BSF [P3c1] was studied in optB86b-vdW, where its interlayer sliding barrier equals 0.17 meV/Å^2 and its sliding barrier ΔE_slide (larger value if there are two inequivalent gaps) equals 0.17 meV/Å^2.
Within r2SCAN+rVV10, MnGe2Se4 [P21/m] is found to have an interlayer sliding barrier of 8.36 meV/Å^2 and a sliding barrier ΔE_slide (larger value if there are two inequivalent gaps) of 8.36 meV/Å^2.
Within r2SCAN+rVV10, nickel monotelluride [R3̄m] is found to have an interlayer sliding barrier of 10.34 meV/Å^2 and a sliding barrier ΔE_slide (larger value if there are two inequivalent gaps) of 10.34 meV/Å^2.
Within r2SCAN+rVV10, Sc2NCl2 [R-3m] is found to have an interlayer sliding barrier of 0.95 meV/Å^2 and a sliding barrier ΔE_slide (larger value if there are two inequivalent gaps) of 0.95 meV/Å^2.
Ni₂Te₄Br [Cmcm] was studied in r2SCAN+rVV10, where its interlayer sliding barrier equals 1.45 meV/Å^2 and its sliding barrier ΔE_slide (larger value if there are two inequivalent gaps) equals 1.45 meV/Å^2.
ZrS3 [P21/m] was studied in r2SCAN+D4, where its interlayer sliding barrier equals 2.62 meV/Å^2.
NpSe₃ (neptunium selenide) [P2₁/m] was studied in r2SCAN+rVV10, where its interlayer sliding barrier equals 2.51 meV/Å^2 and its sliding barrier ΔE_slide (larger value if there are two inequivalent gaps) equals 2.51 meV/Å^2.
Tl₂GeTeO₆ [R3] was studied in r2SCAN+rVV10, where its interlayer sliding barrier equals 5.19 meV/Å^2 and its sliding barrier ΔE_slide (larger value if there are two inequivalent gaps) equals 5.19 meV/Å^2.
Within r2SCAN+D4, Ge₈Se₇S [P1̄] is found to have an interlayer sliding barrier of 5.64 meV/Å^2 and a sliding barrier ΔE_slide (larger value if there are two inequivalent gaps) of 6.50 meV/Å^2.
Within r2SCAN+rVV10, Cd2FeI6 [P-31m] is found to have an interlayer sliding barrier of 1.13 meV/Å^2 and a sliding barrier ΔE_slide (larger value if there are two inequivalent gaps) of 1.13 meV/Å^2.
Within rev-vdW-DF2, Sc₂CCl₂ [R3̄m] is found to have an interlayer sliding barrier of 0.97 meV/Å^2 and a sliding barrier ΔE_slide (larger value if there are two inequivalent gaps) of 0.97 meV/Å^2.
diindium tritelluride [P3̄m1] was studied in r2SCAN+rVV10, where its interlayer sliding barrier equals 4.59 meV/Å^2.